First-principles data

1. NiCoO<sub>4</sub> in No. 10: DFT-LDA (remark: other calculations of this phase find no net moment) net moment 0.89 μB/formula unit
2. Co<sub>3</sub>Ge<sub>2</sub>Te<sub>2</sub> in No. 166: DFT-LDA net moment 0.03 μB/formula unit
3. AlCu<sub>4</sub>Ca in No. 65: r2SCAN meta-GGA net moment 0.00 μB/formula unit
4. Li2NpO3 in Cmmm: r2SCAN meta-GGA net moment 0.00 μB/formula unit
5. Mo<sub>2</sub>V<sub>2</sub>O<sub>11</sub> in No. 11: r2SCAN meta-GGA net moment 0.00 μB/formula unit
6. GaCa<sub>6</sub>AsO<sub>2</sub> in No. 225: r2SCAN meta-GGA net moment 0.00 μB/formula unit
7. Ba2Zr5N8 in Cm: r2SCAN meta-GGA net moment 0.00 μB/formula unit
8. Tl2OF2 in Pnma: r2SCAN meta-GGA net moment 0.00 μB/formula unit
9. LaPSe4 in I41/acd: HSE06 hybrid DFT net moment 0.00 μB/formula unit
10. Ni3Rh in Pm-3m: SCAN net moment 3.53 μB/formula unit
11. Pd3Au8 in C2/m: r2SCAN meta-GGA net moment 0.00 μB/formula unit
12. NbLiTe<sub>2</sub> in No. 164: r2SCAN meta-GGA net moment 0.00 μB/formula unit
13. CrBr<sub>2</sub>Cl in No. 12: r2SCAN+U+rVV10 net moment 3.0 μB/formula unit
14. Mn<sub>2</sub>BeO<sub>4</sub> in No. 14: r2SCAN+U net moment 0.00 μB/formula unit
15. Ni<sub>6</sub>PtFe in No. 123: DFT (PBE) net moment 6.86 μB/formula unit
16. AlSc<sub>2</sub> in No. 194: HSE06+D3 net moment 0.59 μB/formula unit
17. Bi<sub>3</sub>RhCa<sub>3</sub> in No. 62: r2SCAN meta-GGA net moment 0.00 μB/formula unit
18. BrCl (bromine chloride) in No. 63: rev-vdW-DF2 net moment 0.00 μB/formula unit
19. LaNi4Pb in F-43m: r2SCAN+rVV10 net moment 0.92 μB/formula unit
20. KAgPdBr6 in R3: r2SCAN+rVV10 net moment 0.00 μB/formula unit
21. CuCoTi<sub>2</sub> in No. 123: DFT (PBEsol) net moment 0.43 μB/formula unit
22. Sc<sub>2</sub>Cd<sub>2</sub>O<sub>5</sub> in No. 63: r2SCAN meta-GGA net moment 0.00 μB/formula unit
23. Ba<sub>2</sub>GeTe<sub>2</sub>Se<sub>2</sub> in No. 62: r2SCAN+rVV10 net moment 0.00 μB/formula unit
24. Pd<sub>4</sub>Ni<sub>5</sub> in No. 139: r2SCAN meta-GGA net moment 5.48 μB/formula unit